Simulation summary

formula	space group	case	theory	remark	result
Fe3PbSb2	P-6m2	-	r²SCAN	without LO-TO splitting	top optical phonon 228 cm⁻¹
Ba3Ca3Bi2SbH3	R32	at 8 GPa	HSE06	-	calculated band gap 0.82 eV
Al3BC	P63/mmc	-	r²SCANh	-	net moment 0.00 μB per atom
Ba8Al10O5(BO3)12	P-1	point defect Mg_Al, site 2i at 0.4 0.37 0.19	HSE06	further charges may be stable	transition level above valence band (0/-1) 1.06 eV; transition level below conduction band (0/-1) 5.19 eV
cubic Sc2O3	Ia-3	electrons	r²SCAN with spin–orbit coupling	-	highest power factor over relaxation time (300 K) 4.4 ×10¹⁰ W/(m K² s); highest power factor over relaxation time (600 K) 12 ×10¹⁰ W/(m K² s); highest power factor over relaxation time (900 K) 18 ×10¹⁰ W/(m K² s)
NbSe2Cl2	P-1	p-type conduction	HSE06 with spin–orbit coupling	-	Seebeck coefficient at 300 K (doping 1e+18 per cm³) 648 μV/K; Seebeck coefficient at 300 K (doping 1e+19 per cm³) 450 μV/K; Seebeck coefficient at 300 K (doping 1e+20 per cm³) 254 μV/K; Seebeck coefficient at 300 K (doping 1e+21 per cm³) 83 μV/K
Cd3S2Se	R3	point defect Sb_Se (site 2 of 2), 1 in 4	r²SCAN	-	net spin moment of the cell 1 μB; largest spin moment on one atom 0.252 μB
MnPtS4	C2/m	at 300 K	r²SCAN+rVV10	-	frequency below which heat is carried (50%) 81 cm-1; frequency below which heat is carried (90%) 139 cm-1
AuScSnS3	Cmcm	-	r²SCAN	-	rms displacement along one axis at 0 K (Au) 0.040 Å; rms displacement along one axis at 0 K (Sc) 0.052 Å; rms displacement along one axis at 0 K (Sn) 0.047 Å; rms displacement along one axis at 0 K (S) 0.053 Å
C11H16N6O6	P-1	-	r²SCAN+rVV10	-	mean Bader charge (C) 0.77 e; mean Bader charge (H) 0.44 e; mean Bader charge (O) -1.26 e; mean Bader charge (N) -1.34 e
Hf2Co4Ga3	C2/m	-	r²SCAN	-	bulk modulus 149 GPa
Ru(TeO3)2	P21/c	at 600 K	r²SCAN	-	lattice thermal conductivity within one 100 nm grain (a) 2.7 W/(m K); lattice thermal conductivity within one 100 nm grain (b) 1.2 W/(m K); lattice thermal conductivity within one 100 nm grain (c) 1.8 W/(m K)